Calculated properties

- trigonal PbTeWO6 (P3): r2SCAN unit cell volume (9 atoms) 136.9 Å³, volume per atom 15.22 Å³
- hexagonal PdAu (P-6m2): SCAN+rVV10 unit cell volume 31.62 Å³, number of formula units Z 1
- Zn4SSeTe2 (Cm): LDA unit cell volume (16 atoms) 379.3 Å³
- tetragonal AgTi2 (I4/mmm): rev-vdW-DF2 unit cell volume 101.5 Å³, number of formula units Z 2
- tetragonal SnTiBa2O6 (P4/mmm): PBE unit cell volume (Z = 1) 139.1 Å³
- orthorhombic Hg3STe2 (Imm2): PET-MAD-S 1.6 (machine-learned potential) unit cell volume 385.4 Å³, number of formula units Z 2
- tetragonal germanium oxide: r2SCAN unit cell volume 55.86 Å³, number of atoms in the cell 6, volume per atom 9.310 Å³
- hexagonal NeHfCl3 (P6_3/mmc): r2SCAN unit cell volume (10 atoms) 276.6 Å³
- rock-salt CsH (Fm-3m): PBE unit cell volume (8 atoms) 265.7 Å³
- triclinic InMnAgSe3 (P1): HSE06 unit cell volume (Z = 1) 164.9 Å³, volume per atom 27.49 Å³
- InSbSnS (R3m): r2SCAN unit cell volume (hexagonal axes, Z = 3) 370.6 Å³
- monoclinic MoW2S6 (Cm): PBE+D3(BJ) unit cell volume 311.5 Å³, number of atoms in the cell 18, volume per atom 17.31 Å³
- Ni2S3 (R-3): r²SCAN+rVV10 unit cell volume (hexagonal axes) 448.1 Å³, number of formula units Z 6
- Cd2SbAs2I (C2/c): r²SCAN+rVV10 unit cell volume (Z = 4) 693.4 Å³, volume per atom 28.89 Å³
- Tb(OH)3 (P2/m): r2SCAN unit cell volume 189.1 Å³, number of formula units Z 2, volume per atom 13.51 Å³
- cubic MoV4Ti (F-43m): OFR2 unit cell volume 340.6 Å³, number of formula units Z 4
- Rb4RuS4 (P-43m): PBEsol unit cell volume (9 atoms) 282.1 Å³, volume per atom 31.34 Å³
- tetragonal IrNbMo2 (P4_2/mmc): r²SCAN+SOC unit cell volume (Z = 2) 126.9 Å³
- monoclinic Mg3CaH4As4 (P2): r2SCAN (remark: doubtful: it relaxed to a cell whose proportions differ from the given one's by over 8%) unit cell volume 233.8 Å³, number of formula units Z 1, volume per atom 19.48 Å³
- tetragonal NiCo2Ta (I-4m2): SevenNet-0 (machine-learned potential) unit cell volume 97.73 Å³, number of formula units Z 2
- Mo2CoPt2CuAl2 (P-4m2): MACE-MPA-0 (machine-learned potential) unit cell volume 115.2 Å³, number of atoms in the cell 8
- tetragonal W3Ge (P4/nmm): r2SCAN unit cell volume (8 atoms) 124.3 Å³, volume per atom 15.54 Å³
- monoclinic WMo2Se6 (Cm): HSE06+D3 unit cell volume 363.4 Å³, number of formula units Z 2
- orthorhombic ordered K2Mg0.5Zn0.5O2 (I222): HSE06 unit cell volume (20 atoms) 338.6 Å³
- Y2In3Ga3As8 (P3m1): PBEsol unit cell volume (16 atoms) 434.4 Å³
- rhombohedral Al3Ga5N8 (R3m): PET-OMAD-S (machine-learned potential) unit cell volume (hexagonal axes) 530.4 Å³, number of formula units Z 3
- monoclinic SnLa4PTe2 (P2/m): MACE-MPA-0 (machine-learned potential) unit cell volume (Z = 1) 264.3 Å³
- monoclinic Bi2P4O13 (C2/c): r2SCAN unit cell volume (76 atoms) 1059 Å³
- CsPbCl3 (R-3c): PET-MAD-S 1.6 (machine-learned potential) unit cell volume (hexagonal axes) 1073 Å³, number of atoms in the cell 30
- tetragonal Zn2CdMgS4 (I-4m2): MACE-MPA-0 (machine-learned potential) unit cell volume 288.9 Å³, number of formula units Z 2
- Ho3AuO6 (P-1): r2SCAN unit cell volume (Z = 1) 133.1 Å³, volume per atom 13.31 Å³
- tetragonal TiHfSi (P4/nmm): HISS unit cell volume 105.6 Å³, number of formula units Z 2